Calculated properties

## C$_{12}$H$_{12}$N$_{4}$O$_{2}$S (space group P-1, triclinic)
r2SCAN+rVV10 results
mean Bader charge (C): 0.27 e
mean Bader charge (H): 0.10 e
mean Bader charge (O): -0.54 e
mean Bader charge (N): -0.91 e
mean Bader charge (S): 0.28 e

## La4Zn7Ge6 (space group C2/m)
r2SCAN results
mean Bader charge (La): 1.41 e
mean Bader charge (Zn): 0.07 e
mean Bader charge (Ge): -1.02 e

## CuAuZn$_{5}$ (space group Imma, orthorhombic)
r2SCAN results
mean Bader charge (Cu): -0.20 e
mean Bader charge (Au): -0.78 e
mean Bader charge (Zn): 0.20 e

## AgGa2 (space group I4/mcm)
r2SCAN results
mean Bader charge (Ag): -0.40 e
mean Bader charge (Ga): 0.20 e

## Li$_{3}$Ni$_{2}$PtO$_{6}$ (space group C2/m, monoclinic)
r2SCAN+U results
mean Bader charge (Li): 0.91 e
mean Bader charge (Ni): 1.32 e
mean Bader charge (Pt): 1.64 e
mean Bader charge (O): -1.17 e

## BaMg$_{3}$Zn (space group P6$_{3}$/mmc, hexagonal)
r2SCAN results
mean Bader charge (Ba): 0.92 e
mean Bader charge (Mg): 0.47 e
mean Bader charge (Zn): -2.33 e

## BiSc$_{4}$Te$_{3}$ (space group I4/mmm, tetragonal)
r2SCAN+rVV10 results
mean Bader charge (Bi): -1.64 e
mean Bader charge (Sc): 1.52 e
mean Bader charge (Te): -1.48 e

## La$_{6}$ZnGe (space group I4/mmm, tetragonal)
r2SCAN results
mean Bader charge (La): 0.45 e
mean Bader charge (Zn): -1.05 e
mean Bader charge (Ge): -1.65 e

## Pd$_{7}$Au$_{3}$Zn$_{2}$ (space group Fmmm, orthorhombic)
r2SCAN results
mean Bader charge (Pd): -0.07 e
mean Bader charge (Au): -0.26 e
mean Bader charge (Zn): 0.64 e

## GdMnSbO$_{6}$ (space group P312, trigonal)
r2SCAN+U results
mean Bader charge (Gd): 2.30 e
mean Bader charge (Mn): 2.03 e
mean Bader charge (Sb): 3.06 e
mean Bader charge (O): -1.23 e

## Ti$_{4}$CuZnC$_{2}$ (space group P-6m2, hexagonal)
r2SCAN results
mean Bader charge (Ti): 1.49 e
mean Bader charge (Cu): -0.98 e
mean Bader charge (Zn): -0.90 e
mean Bader charge (C): -2.04 e

## CaY3Zr2N6 (space group C2/m)
r2SCAN results
mean Bader charge (Ca): 1.40 e
mean Bader charge (Y): 1.90 e
mean Bader charge (Zr): 2.22 e
mean Bader charge (N): -1.92 e

## InSbO$_{4}$ (space group P2$_{1}$/c, monoclinic)
r2SCAN results
mean Bader charge (In): 2.04 e
mean Bader charge (Sb): 3.11 e
mean Bader charge (O): -1.29 e

## NiPtAu$_{2}$Sn$_{6}$ (space group P2$_{1}$/c, monoclinic)
r2SCAN results
mean Bader charge (Ni): -0.48 e
mean Bader charge (Pt): -1.12 e
mean Bader charge (Au): -0.85 e
mean Bader charge (Sn): 0.55 e

## Li$_{7}$NbO$_{6}$ (space group R3, rhombohedral)
r2SCAN results
mean Bader charge (Li): 0.88 e
mean Bader charge (Nb): 2.82 e
mean Bader charge (O): -1.50 e

## KNiH$_{9}$C$_{2}$O$_{10}$ (space group P-1, triclinic)
r2SCAN+U results
mean Bader charge (K): 0.90 e
mean Bader charge (Ni): 1.41 e
mean Bader charge (H): 0.64 e
mean Bader charge (C): 2.36 e
mean Bader charge (O): -1.28 e